First-principles data

Calculations on Fe₃MnS₄ (P4̄2m, #111) with GGA-PBEsol yield a conventional cell volume of 128.4 Å³, a number of formula units Z of 1 and a volume per atom of 16.05 Å³.